First-principles data

SrLaCuSe3 in P21/m, (010) surface, 4.1 Å film; SG4; surface electron affinity χ 2.9 eV